Calculated properties

At the DFT-r2SCAN level, hexagonal Nb9C8 (P63/mcm) shows a mean atomic volume of 12 A^3/atom. At the DFT-HSE06 level, monoclinic Tl3K2RbI6 (C2/m) shows a mean atomic volume of 46 A^3/atom. At the DFT-PBEsol level, Na3TeF (Pm-3m) (+2.4% uniaxial strain along [111]) shows a mean atomic volume of 21 A^3/atom. According to DFT-r2SCAN, tetragonal Cu4Ti2ZrHfSi8 (I4mm) has a mean atomic volume of 14 A^3/atom. According to DFT-r2SCAN, tetragonal Al2GaSc9 (P4/mmm) has a mean atomic volume of 22 A^3/atom. At the PBE0 level, ZnInAlO4 (Cmcm) shows a mean atomic volume of 12 A^3/atom. At the r2SCAN+U level, monoclinic V3Mn2O8 (C2/m) shows a mean atomic volume of 11 A^3/atom. At the DFT-r2SCAN level, YMn2BC (Cm) shows a mean atomic volume of 12 A^3/atom. At the DFT-PBEsol level, HfNbCGe (P-3m1) (+2.4% biaxial strain in the (11-20) plane) shows a mean atomic volume of 15 A^3/atom. At the r2SCAN+U+rVV10 level, rhombohedral Ru2Cr2O11 (R-3c) shows a mean atomic volume of 13 A^3/atom. According to DFT-HSE06, Ga2AlN2Sb (Cm) has a mean atomic volume of 15 A^3/atom. According to DFT-HSE06, monoclinic NiCuGe3O8 (Cm) ((100) plane strained biaxially by -1.5%) has a mean atomic volume of 10 A^3/atom. According to DFT-PBEsol, monoclinic CuBOSe (Cc) (at a pressure of 6 GPa) has a mean atomic volume of 12 A^3/atom. At the DFT (LDA) level, Ge2Sn (I-4m2) shows a mean atomic volume of 26 A^3/atom. At the r2SCAN+U level, trigonal MoBaKF6 (P-31c) shows a mean atomic volume of 17 A^3/atom. According to r2SCAN+rVV10, K2GaCl4F (P4/mmm) has a mean atomic volume of 25 A^3/atom.